Calculated properties

We ran r2SCAN meta-GGA on Zr2Cr3Si5 [P4/mnc, No. 128] and found that its unit cell volume is 581.6 Å³ and its number of atoms in the cell is 40.